With r²SCAN, we obtain for Ge2Ta3Zr (Fmm2) a near-Fermi-level density of states (DOS, window half-width ≈ 0.2 eV) of 0.528 states/eV per atom.
Calculations on the (001) facet of N4TaZr4 (I4/m) (film thickness 9.2 Å) with optPBE-vdW yield a near-Fermi-level density of states (DOS, window half-width ≈ 0.2 eV) of 0.370 states/eV per atom.
Calculations on KNp2Te6 (Immm) with LDA yield a near-Fermi-level density of states (DOS, window half-width ≈ 0.2 eV) of 2.265 states/eV per atom and a spin polarization ratio near the Fermi energy of 93.37 %.
With LDA, we obtain for the (11-20) facet of AuBa2Cu (R3m) (film thickness 11.4 Å) a near-Fermi-level density of states (DOS, window half-width ≈ 0.2 eV) of 0.691 states/eV per atom.
Calculations on AsIPb2 (R3m) with r²SCAN yield a near-Fermi-level density of states (DOS, window half-width ≈ 0.2 eV) of 0.032 states/eV per atom.
Calculations on C3Nb2Ta2 (R3m) with LDA yield a near-Fermi-level density of states (DOS, window half-width ≈ 0.2 eV) of 0.393 states/eV per atom.
Calculations on PSe2Sn2 (R-3m) (-0.8% axial strain in the [11-20] direction) with vdW-DF-cx yield a near-Fermi-level density of states (DOS, window half-width ≈ 0.2 eV) of 0.231 states/eV per atom.
With r2SCAN+rVV10, we obtain for SSeTe2Zr2 (P3m1) (-1% isotropic strain within the (0001) plane) a near-Fermi-level density of states (DOS, window half-width ≈ 0.2 eV) of 0.157 states/eV per atom, a strain-induced change in total energy of 1.978 meV/atom and a half-trace of the in-plane stress tensor (compression negative) of -1.126 GPa.
Calculations on Mn2Fe2Pd3 (Imm2) (+2.25% shear strain between [100] and [010]) with r²SCAN (remark: doubtful: it relaxed to a cell whose proportions differ from the given one's by over 8%) yield a near-Fermi-level density of states (DOS, window half-width ≈ 0.2 eV) of 0.487 states/eV per atom, a spin polarization ratio near the Fermi energy of -40.84 %, a highest spin moment of any atom of 3.975 μB, a strain-induced change in total energy of 2.228 meV/atom and a shear stress of 2.221 GPa.
Calculations on the (110) facet of post-perovskite calcium iridate (film thickness 6.0 Å) with GGA-PBEsol yield a near-Fermi-level density of states (DOS, window half-width ≈ 0.2 eV) of 0.461 states/eV per atom.
Calculations on CuSn3 (Pm-3m) (on the lattice of CuIn3) with GGA-PBEsol (remark: doubtful) yield a near-Fermi-level density of states (DOS, window half-width ≈ 0.2 eV) of 0.312 states/eV per atom and an average band velocity magnitude at EF of 10.22 10⁵ m/s.
Calculations on L12 CrPt3 (Pm-3m) (+0.75% biaxial strain in the (001) plane) with BEEF-vdW yield a near-Fermi-level density of states (DOS, window half-width ≈ 0.2 eV) of 1.378 states/eV per atom, an average band velocity magnitude at EF of 2.728 10⁵ m/s, a spin polarization ratio near the Fermi energy of 53.89 %, a highest spin moment of any atom of 2.913 μB, a strain-induced change in total energy of 1.352 meV/atom and a half-trace of the in-plane stress tensor (compression negative) of 1.810 GPa. Experiment gives unstrained CrPt3 (Pm-3m) an ordered moment of 2.22 μB (for Cr, 300 K, ordered alloy).
Calculations on Zr4C3O (R-3m) with r²SCAN yield a near-Fermi-level density of states (DOS, window half-width ≈ 0.2 eV) of 0.323 states/eV per atom.
With r2SCAN+rVV10, we obtain for Ge2Sc2Se5 (R3m) a near-Fermi-level density of states (DOS, window half-width ≈ 0.2 eV) of 0.179 states/eV per atom, a GH of 20.30 GPa, a Young's modulus E in the Hill approximation of 50.33 GPa, a C11 of 94.32 GPa, a C12 of 26.99 GPa and a C13 of 14.95 GPa.
Calculations on Fe2NiPd3Pt2 (Amm2) (-1.5% axial strain in the [010] direction) with SOGGA yield a near-Fermi-level density of states (DOS, window half-width ≈ 0.2 eV) of 1.027 states/eV per atom, a spin polarization ratio near the Fermi energy of -35.84 %, a highest spin moment of any atom of 2.909 μB and a uniaxial normal stress (compression negative) of -4.558 GPa.
Calculations on Fe2Ga3 (P-3m1) with r²SCAN yield a near-Fermi-level density of states (DOS, window half-width ≈ 0.2 eV) of 0.293 states/eV per atom, a spin polarization ratio near the Fermi energy of -24.36 % and a highest spin moment of any atom of 2.474 μB.
With HSE, we obtain for NiPtSi2 (Pmc2_1) a near-Fermi-level density of states (DOS, window half-width ≈ 0.2 eV) of 0.184 states/eV per atom.
Calculations on BaLaPt4 (F-43m) with HSE yield a near-Fermi-level density of states (DOS, window half-width ≈ 0.2 eV) of 0.488 states/eV per atom.
With rVV10, we obtain for RuW2 (P-3m1) a near-Fermi-level density of states (DOS, window half-width ≈ 0.2 eV) of 1.062 states/eV per atom.
Calculations on 3R-niobium disulfide (shear strain of +4.5% between the [11-20] and [0001] directions) with optB88-vdW yield a near-Fermi-level density of states (DOS, window half-width ≈ 0.2 eV) of 0.986 states/eV per atom, an average band velocity magnitude at EF of 2.107 10⁵ m/s, a strain-induced change in total energy of 1.254 meV/atom and a shear stress of 0.437 GPa.
Calculations on nickel (I4/mmm) with GGA-PBEsol yield a near-Fermi-level density of states (DOS, window half-width ≈ 0.2 eV) of 1.413 states/eV per atom, an average band velocity magnitude at EF of 3.175 10⁵ m/s, a spin polarization ratio near the Fermi energy of -65.89 % and a highest spin moment of any atom of 0.616 μB. Experimentally, Ni (fcc, Fm-3m) has an ordered moment of 0.6 μB (for Ni, 0 K, neutron diffraction).
With HSE12, we obtain for β-molybdenum digermanide (shear strain of +3% between the [001] and [100] directions) a near-Fermi-level density of states (DOS, window half-width ≈ 0.2 eV) of 0.056 states/eV per atom, a strain-induced change in total energy of 7.708 meV/atom and a shear stress of 5.588 GPa.
With GGA-PBEsol, we obtain for Ge3Pb4Si (R3m) a near-Fermi-level density of states (DOS, window half-width ≈ 0.2 eV) of 0.394 states/eV per atom.
With GGA-PBEsol, we obtain for Tl2MgH4 (I4/mmm) a near-Fermi-level density of states (DOS, window half-width ≈ 0.2 eV) of 0.063 states/eV per atom.
With LDA, we obtain for NTaZr3 (Pm-3m) a near-Fermi-level density of states (DOS, window half-width ≈ 0.2 eV) of 0.585 states/eV per atom.
With r2SCAN+D3(BJ), we obtain for InBPAs (R3m) (on the lattice of GaBPAs) a near-Fermi-level density of states (DOS, window half-width ≈ 0.2 eV) of 0.179 states/eV per atom and an average band velocity magnitude at EF of 4.191 10⁵ m/s.
With r²SCAN, we obtain for B2 cobalt monosilicide (-1% axial strain in the [111] direction) a near-Fermi-level density of states (DOS, window half-width ≈ 0.2 eV) of 0.466 states/eV per atom, an average band velocity magnitude at EF of 2.718 10⁵ m/s, a spin polarization ratio near the Fermi energy of -62.03 %, a highest spin moment of any atom of 0.970 μB, a strain-induced change in total energy of -0.505 meV/atom and a uniaxial normal stress (compression negative) of -2.845 GPa.
With GGA-PBEsol, we obtain for AlMn3Ta2 (P4/mmm) (-1.2% isotropic strain within the (110) plane) a near-Fermi-level density of states (DOS, window half-width ≈ 0.2 eV) of 0.877 states/eV per atom, a spin polarization ratio near the Fermi energy of -74.08 %, a highest spin moment of any atom of 0.866 μB, a strain-induced change in total energy of 4.932 meV/atom and a half-trace of the in-plane stress tensor (compression negative) of -4.950 GPa.